Simulation summary

BCLi (P6_3/mmc) by Boltzmann equation in r2SCAN => fractional contribution of intermode tunnelling to κph at room temperature from the phonon Boltzmann equation in r2SCAN 0.00 %, r2SCAN Boltzmann-transport lattice thermal conductivity anisotropy (highest/lowest direction) at room temperature 4.77, κ_lat along the lowest-conductivity axis (T = 300 K, BTE, r²SCAN) 27.11 W/m-K, mean phonon Γ/ω (r2SCAN, 300 K) 0.7 %, lattice thermal conductivity (κxx + κyy + κzz)/3 at room temperature in r2SCAN 95.3 W/m-K
Fe2Pd8Au (C2/m) by r²SCAN => ρλ figure of merit along the worst transport axis 16.2 ×10⁻¹⁶ Ω m², transport spin polarization 59 %
Ag2GeMgS4 (I-4), antisite magnesium on the silver sublattice, 2a (0, 0, 0) by r2SCAN with HSE06 band edges (remark: further charges may be stable) => unpaired electron number in the q = +1 state 0.00, unpaired electron number in the q = 0 state 1
C3H12Ag2Br2N6S3 (P2/c) by r2SCAN+rVV10 => effective mass of holes in the a direction 0.85 m₀, mh* along b 2.5 m₀, mh* (⊥ ab plane) 44 m₀